Computed values

Compound, Symmetry, System, Functional, Density of states N(E) averaged over approximately E_F ± 0.2 eV [states/eV per atom]
intermetallic CuSn4, P4/nbm, "(101) slab, thickness t = 6.4 Å", DFT-LDA, 0.434